First-principles data

the (001) Ca2NbN3 surface (space group C2/c) (5.3 Å film) was studied in HSE06, where its surface energy equals 1.23 J/m².
Re6AlGe (space group Pm-3) was studied in r2SCAN+SOC, where its density of states within about 0.2 eV of the Fermi level equals 0.742 states/eV per atom.
LiMgAlH6 (space group P42nm) was studied in r²SCAN, where its mean Bader basin volume (Li) equals 3.4 Å³, its mean Bader basin volume (Mg) equals 5.8 Å³, its mean Bader basin volume (Al) equals 4.5 Å³ and its mean Bader basin volume (H) equals 11.0 Å³.
Within r²SCAN, IrSi3As2 (space group P1) (at 600 K) is found to have a cubic forces at classical thermal displacements percent of harmonic of 20, a four phonon percent of heat carrying phonons scattering of 6 and a tunnelling percent of conductivity of 1.
Within mBEEF, Al4SnSiTe2 (space group I-4) is found to have a volume of 28.1 Å³ per atom.
YAgSi (space group P63mc) (on the lattice of YAgGe) was studied in PBEsol, where its density of states within about 0.2 eV of the Fermi level equals 0.167 states/eV per atom, its Drude plasma energy (mean over directions) equals 1.860 eV, its Drude plasma energy (in the basal plane) equals 2.079 eV, its Drude plasma energy (along c) equals 1.317 eV, its resistivity times mean free path, ρλ (mean over directions) equals 68.03 10⁻¹⁶ Ω m² and its resistivity times mean free path, ρλ (in the basal plane) equals 56.48 10⁻¹⁶ Ω m².
Within r2SCAN+rVV10, bismuth pyrotitanate (Bi2Ti2O7) (space group P212121) is found to have a net magnetic moment of 0.00 μB per atom.
Within r2SCAN+rVV10, Rb2Y2UTe6 (space group C2/m) is found to have a distance to the next valence band of its spin of 0.00 eV.
CoB (space group Pnma) (-1.6% biaxial strain in the (001) plane) was studied in MACE-MPA-0 (machine-learned potential), where its lowest optical phonon at the zone centre (negative if imaginary) equals 194.4 cm⁻¹.
Within r²SCAN, LaCu3Au2 (space group P6/mmm) is found to have a states at Fermi level with spin-orbit coupling of 0.50 per eV per atom.
K3EuSi2O7 (space group P63/mmc) was studied in r²SCAN, where its mean Bader charge (K) equals 0.85 e, its mean Bader charge (Eu) equals 2.16 e, its mean Bader charge (Si) equals 3.31 e and its mean Bader charge (O) equals -1.62 e.
Rb2IrBr2F4 (space group I4/mmm) was studied in r²SCAN, where its other spins edge below the valence band top equals 0.20 eV and its other spins edge above the conduction band bottom equals 1.29 eV.